Computed values

ZnTeO4 [Pbcn] by r2SCAN -> electron DOS effective mass 0.38 m_e, conduction band effective density of states N_c at 300 K 5.9e+18 per cm³, energy distance from the lowest conduction band to the next 1.19 eV, m_h* 1.6 m_e, hole DOS mass m_dh 2.3 m_e, valence band effective density of states N_v at 300 K 8.6e+19 per cm³
RbAcHgO3 [P2_1/m] by r2SCAN -> electron DOS effective mass 0.76 m_e, conduction band effective density of states N_c at 300 K 1.7e+19 per cm³, energy distance from the lowest conduction band to the next 0.16 eV, m_h* 3.3 m_e, hole DOS mass m_dh 6.1 m_e, valence band effective density of states N_v at 300 K 3.7e+20 per cm³
C5H7N3OS [P-1] by r2SCAN+rVV10 -> electron DOS effective mass 9.5 m_e, conduction band effective density of states N_c at 300 K 7.3e+20 per cm³, energy distance from the lowest conduction band to the next 0.07 eV, m_h* 5.9 m_e, hole DOS mass m_dh 8.4 m_e, valence band effective density of states N_v at 300 K 6.1e+20 per cm³
InSeI [P3m1] by r2SCAN+rVV10 -> electron DOS effective mass 1.7 m_e, conduction band effective density of states N_c at 300 K 5.5e+19 per cm³, energy distance from the lowest conduction band to the next 3.04 eV, m_h* 0.93 m_e, hole DOS mass m_dh 3.4 m_e, valence band effective density of states N_v at 300 K 1.6e+20 per cm³
NaBa2ReN4 [P21/m] by r2SCAN -> electron DOS effective mass 0.97 m_e, conduction band effective density of states N_c at 300 K 2.4e+19 per cm³, energy distance from the lowest conduction band to the next 0.63 eV, m_h* 6.5 m_e, hole DOS mass m_dh 13 m_e, valence band effective density of states N_v at 300 K 1.2e+21 per cm³
Ba5In4Sb6 [Pmmn] by r2SCAN+rVV10 -> electron DOS effective mass 0.91 m_e, conduction band effective density of states N_c at 300 K 2.2e+19 per cm³, energy distance from the lowest conduction band to the next 0.00 eV, m_h* 0.51 m_e, hole DOS mass m_dh 0.49 m_e, valence band effective density of states N_v at 300 K 8.5e+18 per cm³
K3Sc3HfS8 [R-3m] by r2SCAN -> electron DOS effective mass 0.79 m_e, conduction band effective density of states N_c at 300 K 1.8e+19 per cm³, energy distance from the lowest conduction band to the next 0.14 eV, m_h* 0.72 m_e, hole DOS mass m_dh 1.9 m_e, valence band effective density of states N_v at 300 K 6.6e+19 per cm³
RhAsTe [Pca2_1] by r2SCAN -> electron DOS effective mass 1.9 m_e, conduction band effective density of states N_c at 300 K 6.8e+19 per cm³, energy distance from the lowest conduction band to the next 0.09 eV, m_h* 0.33 m_e, hole DOS mass m_dh 1.0 m_e, valence band effective density of states N_v at 300 K 2.5e+19 per cm³
BaSrPH [Amm2] by r2SCAN+rVV10 -> electron DOS effective mass 0.63 m_e, conduction band effective density of states N_c at 300 K 1.3e+19 per cm³, energy distance from the lowest conduction band to the next 1.41 eV, m_h* 0.60 m_e, hole DOS mass m_dh 0.71 m_e, valence band effective density of states N_v at 300 K 1.5e+19 per cm³
Ca3Si4P6 [P2_1/m] by r2SCAN -> electron DOS effective mass 0.68 m_e, conduction band effective density of states N_c at 300 K 1.4e+19 per cm³, energy distance from the lowest conduction band to the next 0.38 eV, m_h* 0.71 m_e, hole DOS mass m_dh 1.2 m_e, valence band effective density of states N_v at 300 K 3.5e+19 per cm³
Ca2Fe7O11 [C2/m] by r2SCAN+U -> electron DOS effective mass 4.8 m_e, conduction band effective density of states N_c at 300 K 2.7e+20 per cm³, gap to the next-higher conduction band in the same spin channel 0.00 eV, m_h* 5.1 m_e, hole DOS mass m_dh 10 m_e, valence band effective density of states N_v at 300 K 8.2e+20 per cm³
K2Mg[B6O7(OH)6]2·4H2O [P-1] by r2SCAN -> electron DOS effective mass 0.59 m_e, conduction band effective density of states N_c at 300 K 1.1e+19 per cm³, energy distance from the lowest conduction band to the next 1.13 eV, hole DOS mass m_dh 23 m_e, valence band effective density of states N_v at 300 K 2.7e+21 per cm³, energy separation ΔE to the next valence band 0.00 eV
NiGeSe3 [C2/m] by r2SCAN+rVV10 -> electron DOS effective mass 1.1 m_e, conduction band effective density of states N_c at 300 K 2.9e+19 per cm³, energy distance from the lowest conduction band to the next 0.13 eV, m_h* 1.5 m_e, hole DOS mass m_dh 1.9 m_e, valence band effective density of states N_v at 300 K 6.7e+19 per cm³
K5AgBr6 [C2/m] by r2SCAN+rVV10 -> electron DOS effective mass 0.41 m_e, conduction band effective density of states N_c at 300 K 6.5e+18 per cm³, energy distance from the lowest conduction band to the next 2.30 eV, m_h* 12 m_e, hole DOS mass m_dh 12 m_e, valence band effective density of states N_v at 300 K 1e+21 per cm³
Cs3HoSb2 [Ibam] by r2SCAN+rVV10 -> electron DOS effective mass 0.49 m_e, conduction band effective density of states N_c at 300 K 8.6e+18 per cm³, energy distance from the lowest conduction band to the next 0.27 eV, m_h* 0.73 m_e, hole DOS mass m_dh 1.1 m_e, valence band effective density of states N_v at 300 K 2.9e+19 per cm³
CsLiPb2Cl6 [P1] by r2SCAN+rVV10 -> electron DOS effective mass 2.0 m_e, conduction band effective density of states N_c at 300 K 7.3e+19 per cm³, energy distance from the lowest conduction band to the next 0.40 eV, m_h* 0.65 m_e, hole DOS mass m_dh 0.71 m_e, valence band effective density of states N_v at 300 K 1.5e+19 per cm³
Sr4ZrTi3O12 [Pmmm] by r2SCAN -> electron DOS effective mass 2.2 m_e, conduction band effective density of states N_c at 300 K 8.4e+19 per cm³, energy distance from the lowest conduction band to the next 0.00 eV, m_h* 2.3 m_e, hole DOS mass m_dh 3.8 m_e, valence band effective density of states N_v at 300 K 1.8e+20 per cm³
LiCaUS4 [Imma] by r2SCAN+rVV10 -> electron DOS effective mass 12 m_e, conduction band effective density of states N_c at 300 K 1.1e+21 per cm³, gap to the next-higher conduction band in the same spin channel 0.00 eV, hole DOS mass m_dh 34 m_e, valence band effective density of states N_v at 300 K 4.9e+21 per cm³, spacing between the uppermost valence band and the next one of like spin 0.00 eV
alluaudite-like Na3In2(PO4)3 by r2SCAN -> electron DOS effective mass 0.47 m_e, conduction band effective density of states N_c at 300 K 8.1e+18 per cm³, energy distance from the lowest conduction band to the next 1.54 eV, m_h* 9.5 m_e, hole DOS mass m_dh 12 m_e, valence band effective density of states N_v at 300 K 1.1e+21 per cm³
CsRbAt2O6 [Pm] by r2SCAN -> electron DOS effective mass 0.46 m_e, conduction band effective density of states N_c at 300 K 7.8e+18 per cm³, energy distance from the lowest conduction band to the next 0.13 eV, m_h* 0.45 m_e, hole DOS mass m_dh 0.43 m_e, valence band effective density of states N_v at 300 K 7e+18 per cm³
AuPO4 [C2/c] by r2SCAN -> electron DOS effective mass 5.6 m_e, conduction band effective density of states N_c at 300 K 3.4e+20 per cm³, energy distance from the lowest conduction band to the next 0.27 eV, m_h* 2.6 m_e, hole DOS mass m_dh 5.8 m_e, valence band effective density of states N_v at 300 K 3.5e+20 per cm³
C16H14Cl2O3 [P2_1] by r2SCAN+rVV10 -> electron DOS effective mass 8.0 m_e, conduction band effective density of states N_c at 300 K 5.7e+20 per cm³, energy distance from the lowest conduction band to the next 0.00 eV, m_h* 4.1 m_e, hole DOS mass m_dh 4.7 m_e, valence band effective density of states N_v at 300 K 2.6e+20 per cm³
Cd2SeS [P3m1] by r2SCAN+rVV10 -> electron DOS effective mass 0.13 m_e, conduction band effective density of states N_c at 300 K 1.2e+18 per cm³, energy distance from the lowest conduction band to the next 1.57 eV, m_h* 0.99 m_e, hole DOS mass m_dh 1.7 m_e, valence band effective density of states N_v at 300 K 5.5e+19 per cm³
AgAlCr4S8 [F-43m] by r2SCAN -> electron DOS effective mass 1.1 m_e, conduction band effective density of states N_c at 300 K 2.8e+19 per cm³, gap to the next-higher conduction band in the same spin channel 0.00 eV, m_h* 3.1 m_e, hole DOS mass m_dh 6.9 m_e, valence band effective density of states N_v at 300 K 4.6e+20 per cm³
RbTiNbO5 [Pnma] by r2SCAN -> electron DOS effective mass 2.9 m_e, conduction band effective density of states N_c at 300 K 1.2e+20 per cm³, energy distance from the lowest conduction band to the next 0.00 eV, m_h* 6.8 m_e, hole DOS mass m_dh 16 m_e, valence band effective density of states N_v at 300 K 1.5e+21 per cm³
K2FeGeO4 [I-4] by r2SCAN+U -> electron DOS effective mass 0.44 m_e, conduction band effective density of states N_c at 300 K 7.3e+18 per cm³, gap to the next-higher conduction band in the same spin channel 0.91 eV, hole DOS mass m_dh 36 m_e, valence band effective density of states N_v at 300 K 5.4e+21 per cm³, spacing between the uppermost valence band and the next one of like spin 0.00 eV
Sr2CuSbS5 [Cmc2_1] by r2SCAN -> electron DOS effective mass 3.0 m_e, conduction band effective density of states N_c at 300 K 1.3e+20 per cm³, energy distance from the lowest conduction band to the next 0.15 eV, m_h* 1.3 m_e, hole DOS mass m_dh 3.1 m_e, valence band effective density of states N_v at 300 K 1.4e+20 per cm³
Sr4Nb2O9 [P6_3/m] by r2SCAN -> electron DOS effective mass 2.7 m_e, conduction band effective density of states N_c at 300 K 1.1e+20 per cm³, energy distance from the lowest conduction band to the next 0.00 eV, m_h* 5.3 m_e, hole DOS mass m_dh 11 m_e, valence band effective density of states N_v at 300 K 9.1e+20 per cm³
In2SiF6 [Fm-3m] by r2SCAN -> electron DOS effective mass 1.3 m_e, conduction band effective density of states N_c at 300 K 3.8e+19 per cm³, energy distance from the lowest conduction band to the next 0.93 eV, m_h* 4.1 m_e, hole DOS mass m_dh 19 m_e, valence band effective density of states N_v at 300 K 2e+21 per cm³
Na3Cr2TiSe6 [C2/m] by r2SCAN -> electron DOS effective mass 1.8 m_e, conduction band effective density of states N_c at 300 K 6e+19 per cm³, gap to the next-higher conduction band in the same spin channel 0.09 eV, separation between the spin-up and spin-down conduction band minima 0.44 eV, m_h* 1.4 m_e, hole DOS mass m_dh 1.1 m_e
RbSrIrH6 [F-43m] by r2SCAN -> electron DOS effective mass 1.5 m_e, conduction band effective density of states N_c at 300 K 4.4e+19 per cm³, energy distance from the lowest conduction band to the next 1.90 eV, energy separation ΔE to the next valence band 0.00 eV
InAlSe3 [P6_1] by r2SCAN+rVV10 -> electron DOS effective mass 0.98 m_e, conduction band effective density of states N_c at 300 K 2.4e+19 per cm³, energy distance from the lowest conduction band to the next 0.08 eV, m_h* 1.7 m_e, hole DOS mass m_dh 5.7 m_e, valence band effective density of states N_v at 300 K 3.4e+20 per cm³